Formula, Symmetry, Functional, Result
TiWSi4, "F222, no. 22", DFT-PBE, volume of the unit cell (24 atoms) 333.2 Å³
Mg3Zr, P-3m1, DFT (r2SCAN), unit cell volume 183.8 Å³; number of formula units Z 2; volume per atom 22.98 Å³
Li3MgAg6, "P4mm, no. 99", DFT (r2SCAN), unit cell volume (Z = 1) 164.4 Å³
PdPb3Bi2, "P4/mmm, no. 123", optB86b-vdW, conventional cell volume 166.1 Å³; number of formula units Z 1; volume per atom 27.69 Å³